Calculated properties

Valence-band holes in tetragonal As4SiSnZn2 in No. 82 was studied in HSE06 + SOC, where its Seebeck coefficient at 600 K and a carrier concentration of 1e+18 cm⁻³ equals 568 μV/K, its Seebeck coefficient at 600 K and a carrier concentration of 1e+19 cm⁻³ equals 373 μV/K, its Seebeck coefficient at 600 K and a carrier concentration of 1e+20 cm⁻³ equals 196 μV/K and its Seebeck coefficient at 600 K and a carrier concentration of 1e+21 cm⁻³ equals 79 μV/K.
Within r²SCAN+rVV10, the orthorhombic ScAlN2(010)/cubic ruthenium aluminide (110) interface (remark: this method missed its lab check) is found to have an out-of-plane static dielectric constant of the film material (bulk value) of 9.84 and an ion-clamped dielectric constant of the film's bulk crystal perpendicular to the film plane of 5.24.
Within PBEsol, cubic P4Pb3 in No. 215 is found to have a formation enthalpy of 0.4 eV atom⁻¹.
Within HSE06 + SOC, holes in GeS in P4/nmm is found to have a maximum S²σ/τ at room temperature for abs(S) ≥ 100 μV/K of 13 ×10¹⁰ W/(m K² s).
Within r2SCAN, rhombohedral Cd2Cl6LiNa in No. 146 is found to have an energy above the hull (EAH) of 22 meV atom⁻¹, an E_coh of 2.90 eV atom⁻¹ and a ρ of 3.36 g/cc.
Within r2SCAN, orthorhombic Rb2S4Zn3 in No. 72 is found to have a shear modulus of 17.5 GPa, an elastic modulus (E) of 44.5 GPa, a Poisson ratio (ν) of 0.27, a ρ of 3.81 g/cc, a bulk modulus of 32.4 GPa and a universal anisotropic index of 0.42.
PtCuO2 in P2/m was studied in SevenNet-l3i5 (machine-learned potential), where its minimum optical phonon frequency ω_min at the Γ point (imaginary modes negative) equals 70.17 cm^-1.
Electrons in the conduction band of monoclinic titanium niobium oxide in No. 8 was studied in HSE06 + SOC, where its Seebeck coefficient at 900 K and a carrier concentration of 1e+18 cm⁻³ equals -661 μV/K, its Seebeck coefficient at 900 K and a carrier concentration of 1e+19 cm⁻³ equals -462 μV/K, its Seebeck coefficient at 900 K and a carrier concentration of 1e+20 cm⁻³ equals -266 μV/K and its Seebeck coefficient at 900 K and a carrier concentration of 1e+21 cm⁻³ equals -93 μV/K.
Within r²SCAN+U+rVV10, monoclinic Cl6Co2KTl in No. 15 is found to have a net magnetic moment μ of 0.0 μB per atom.
Within r2SCAN, substitutional Be on the Ga site at the NiAl(001)/GaAs(001) interface (0.78×10¹⁴ per cm²) (remark: an idealized interface; this method failed its lab check on Si and Ge) is found to have a ΔΦ_Bn (doped − undoped) of 0.20 eV.
triclinic CdMgPSb3Si2 in No. 1 was studied in PBEsol, where its longitudinal sound speed in the polycrystalline material equals 4.370 km/s, its transverse sound velocity v_t of the polycrystalline aggregate equals 2.302 km/s and its Debye temperature (elastic) equals 254.8 K.
Within r2SCAN, rhombohedral Al3F12Fr2K in No. 166 is found to have an energy above the hull (EAH) of 0.0 meV atom⁻¹, a ρ of 4.75 g/cc and a formation energy per atom including spin-orbit coupling of -3.649 eV atom⁻¹.
La5Ge2C2 in Pbam was studied in r2SCAN, where its maximum ρλ over the transport axes equals 170 ×10⁻¹⁶ Ω m².
Within r²SCAN+rVV10, orthorhombic Ag2Br2Cl2Zn in No. 31 is found to have an energy above the hull (EAH) of 54 meV atom⁻¹, an E_coh of 2.75 eV atom⁻¹ and a ρ of 4.68 g/cc.
tetragonal Cd3Mg2Te5 in No. 119 was studied in PBEsol, where its minimum optical phonon frequency ω_min at the Γ point (imaginary modes negative) equals 27.93 cm^-1, its Tr(κ_L)/3 at room temperature equals 3.934 W m-1 K-1, its κ_L (⊥ c, 300 K) equals 4.353 W m-1 K-1 and its average lattice thermal conductivity of the isotopically pure crystal at room temperature equals 3.997 W m-1 K-1.
monoclinic Mg2MnN2 in No. 12 was studied in r²SCAN and HSE06, where its highest polar longitudinal optical phonon frequency equals 720 cm^-1.
orthorhombic In13Mg3 in No. 38 was studied in r2SCAN, where its ω_p equals 6.56 eV, its rms band velocity at the Fermi level equals 10.5 ×10⁵ m/s, its ρ_0λ product equals 12.9 ×10⁻¹⁶ Ω m², its lowest Drude plasma frequency equals 6.40 eV, its ħω_p (max) equals 6.72 eV and its product of bulk resistivity and mean free path (ρ_0λ) along the optimal axis equals 12.5 ×10⁻¹⁶ Ω m².
Within r2SCAN, orthorhombic Au5Cu2Si in No. 63 is found to have a Cu 3d orbital occupancy per atom of 9.8, a barycentre of the filled part of the Cu 3d band referenced to the Fermi energy of -3.14 eV, an Au 5d orbital occupancy per atom of 9.7, a barycentre of the filled part of the Au 5d band referenced to the Fermi energy of -4.76 eV, a Si 3p orbital occupancy per atom of 3.3 and a barycentre of the filled part of the Si 3p band referenced to the Fermi energy of -4.71 eV.
trigonal MgSc2Zn3 in No. 164 was studied in r2SCAN, where its avg. Bader vol. (Sc) equals 12.2 Å^3, its avg. Bader vol. (Mg) equals 6.4 Å^3 and its avg. Bader vol. (Zn) equals 25.5 Å^3.
Within r2SCAN, Pd3Bi2P in Cmcm is found to have a CIE L* of 83, a CIE 1976 a* coordinate of -3, a b* value of 3 and a C* (CIELAB color) of 4.
Within r²SCAN+U, KPuO3 in Pm-3m is found to have a K 3p orbital occupancy per atom of 5.9, a mean energy of the filled potassium 3p states measured from the valence band edge of -12.07 eV, a Pu 6d orbital occupancy per atom of 1.5, a mean energy of the filled plutonium 6d states measured from the valence band edge of -3.10 eV, a Pu 5f orbital occupancy per atom of 4.6 and a mean energy of the filled plutonium 5f states measured from the valence band edge of -1.85 eV.
Electrons in the conduction band of trigonal CdO6Sb2 in No. 162 was studied in HSE06 + SOC, where its maximum S²σ/τ at room temperature equals 2.2 ×10¹⁰ W/(m K² s), its maximum S²σ/τ at 600 K equals 6.1 ×10¹⁰ W/(m K² s) and its maximum S²σ/τ at 900 K equals 11 ×10¹⁰ W/(m K² s).
rhombohedral Cl6KMoTl2 in No. 166 was studied in r²SCAN+U+rVV10, where its zz component of the K electric-field-gradient tensor in its principal axis system equals -1.78 ×10²¹ V/m², its EFG asymmetry parameter η at the K site equals 0.00, its size of the K NMR quadrupolar coupling C_Q equals 2.59 MHz and its position of the highest-frequency peak in the potassium NQR spectrum equals 1.30 MHz.
Within r2SCAN, orthorhombic FeIr2 in No. 63 is found to have a mean atoms-in-molecules (AIM) charge on Fe of 0.74 e and a mean atoms-in-molecules (AIM) charge on Ir of -0.37 e.